Calculated properties

r2SCAN+rVV10 gives Ge3Te4 (R-3m) an Im ε_inter at ħω = 0.5 eV of 22, an Im ε_inter at ħω = 0.75 eV of 18, an Im ε_inter at ħω = 1 eV of 12, an Im ε_inter at ħω = 1.25 eV of 19, an Im ε_inter at ħω = 1.5 eV of 18 and an Im ε_inter at ħω = 2 eV of 25. r2SCAN predicts that La₂Rh₃IrP₄ (P4̄m2, #115) has an Im ε_inter at ħω = 3 eV of 12 and an Im ε_inter at ħω = 5 eV of 9.9. r2SCAN+rVV10 gives AuSb3S (P21/m) an Im ε_inter at ħω = 3 eV of 14 and an Im ε_inter at ħω = 5 eV of 5.1. r2SCAN gives Ti₅Sn₃S (P6₃/mcm, #193) an Im ε_inter at ħω = 3 eV of 13 and an Im ε_inter at ħω = 5 eV of 12. r2SCAN+rVV10 gives La₆AsP₂Te₃ (C2/m, #12) an Im ε_inter at ħω = 3 eV of 5.8 and an Im ε_inter at ħω = 5 eV of 8.7. r2SCAN+rVV10 gives In₃Te (P4/mmm, #123) an Im ε_inter at ħω = 0.5 eV of 15, an Im ε_inter at ħω = 0.75 eV of 37, an Im ε_inter at ħω = 1 eV of 62, an Im ε_inter at ħω = 1.25 eV of 68, an Im ε_inter at ħω = 1.5 eV of 47 and an Im ε_inter at ħω = 2 eV of 32. r2SCAN+rVV10 gives AmTc₂O₈ (P3̄m1, #164) an Im ε_inter at ħω = 0.5 eV of 15, an Im ε_inter at ħω = 0.75 eV of 17, an Im ε_inter at ħω = 1 eV of 9.0, an Im ε_inter at ħω = 1.25 eV of 3.2, an Im ε_inter at ħω = 1.5 eV of 1.5 and an Im ε_inter at ħω = 2 eV of 0.54. r2SCAN gives Hf₅Ru₆Ga (Immm, #71) an Im ε_inter at ħω = 3 eV of 19 and an Im ε_inter at ħω = 5 eV of 15.